DFT results

| formula | symmetry | theory | CIE 1976 lightness | colour parameter a* | b* (CIELAB color) | colour coordinate C* (CIELAB) |
|---|---|---|---|---|---|---|
| Hf$_3$NRu | Cmcm, orthorhombic | DFT (r2SCAN) | 75 | 0.00 | 2 | 2 |
| BGe$_2$Ru$_2$Sr | P4/mmm, tetragonal | DFT (r2SCAN) | 69 | 6 | -2 | 6 |
| FeIrY | Imma, orthorhombic | DFT (r2SCAN) | 78 | 0.00 | -1 | 1 |
| Al$_7$Ga$_4$Sr$_3$ | C2/m, monoclinic | DFT (r2SCAN) | 83 | 0.00 | -2 | 2 |